DFT results

* Pd2OF2 [I41/amd]: DFT (r2SCAN) gap slope with pressure 42.8 meV/GPa, theoretical gap slope with log volume -2.26 eV, theoretical least direct gap slope with log volume -2.24 eV, hydrostatic bulk modulus 52.8 GPa
* Mn3Ru4Ir9 [R-3m]: DFT (r2SCAN) bulk modulus 293 GPa
* Ga2Sb [P63/mmc], +1.2% uniaxial strain along [0001]: SCAN (remark: doubtful) energy relative to the unstrained cell 1.636 meV/atom
* tetragonal MgF<sub>2</sub>(110) grown on cubic PbS(110), coincidence cell 3: r2SCAN+rVV10 work of separation 0.326 J/m², shortest distance across 2.62 Å, interface dipole 0.565 eV
* I-42m Cu2ZnSiTe4(103) on Fddd BaAu2P4(111): r2SCAN+rVV10 with HSE06 band edges valence offset (film less substrate) -0.05 eV, conduction offset (film less substrate) 0.06 eV
* BaSnO3/SrZr0.75Ti0.25O3 on SrZr0.75Ti0.25O3(001): a dielectric-dependent hybrid + spin-orbit coupling hole barrier from the first layer into the second -0.288 eV, theoretical first layer's gap 3.398 eV, theoretical second layer's gap 4.709 eV
* strontium gold gallium germanide SrAuGa<sub>2</sub>Ge [Imm2, No. 44]: DFT (r2SCAN) plasma frequency 4.89 eV, rms Fermi velocity 7.89 ×10⁵ m/s, resistivity times mean free path 17.0 ×10⁻¹⁶ Ω m², lowest plasma frequency 4.18 eV, highest plasma frequency 5.92 eV, resistivity times mean free path along best axis 11.6 ×10⁻¹⁶ Ω m²
* copper mercury aluminum telluride CuHg<sub>2</sub>AlTe<sub>4</sub> [I-4, No. 82]: r2SCAN+D3(BJ)-ATM volume 30.7 Å³/atom
* FePS<sub>3</sub> [C2/m, No. 12]: r2SCAN+rVV10 shifted to the HSE06 gap refractive index at long wavelengths 2.54, electronic permittivity 6.43, refractive index at 589 nm 2.73, birefringence at long wavelengths 0.582, birefringence at 589 nm 0.840, Abbe number 6.2
* strontium bismuth oxide SrBi<sub>2</sub>O<sub>4</sub> [C2/m, No. 12], Sn replacing Bi, Wyck. 4i, x/a = 0.42, y/b = 0, z/c = 0.73: r2SCAN+rVV10 with HSE06 band edges zero phonon line (electron capture at charge 0) 1.87 eV, relaxation energy (electron capture at charge 0) 0.86 eV, mean phonon energy (electron capture at charge 0) 44 meV, lower bound on the Huang Rhys factor (electron capture at charge 0) 19.6, classical barrier to nonradiative capture (electron capture at charge 0) 0.29 eV, emission peak if radiative (electron capture at charge 0) 1.00 eV
* amorphous hafnium barium oxide (Ba/(Hf+Ba) = 0.11): r2SCAN+rVV10 (remark: a learned potential made the glass) density 8.74 g/cm³
* cesium strontium iodide Cs<sub>2</sub>SrI<sub>4</sub> [C2/m, No. 12]: r2SCAN+rVV10 theoretical least direct gap with spin-orbit coupling 4.01 eV
* PtSi/Si(110) Schottky contact, with H segregation: r2SCAN with HSE06 band edges (remark: this method failed its lab check) electron barrier 0.69 eV, hole barrier 0.43 eV
* K<sub>3</sub>GeSe<sub>3</sub> [C2/m, No. 12], -3.6% biaxial strain parallel to (010): evGW@r2SCAN theoretical band gap 4.18 eV
* palladium vanadium selenide PdV<sub>2</sub>Se<sub>6</sub> [C2/m, No. 12]: r2SCAN+D3(BJ) formation energy -0.61 eV/atom
* ordered Sc<sub>3</sub>Hf<sub>0.5</sub>Zr<sub>1.5</sub> [P2<sub>1</sub>/m, No. 11]: DFT (r2SCAN) formation energy 0.05 eV/atom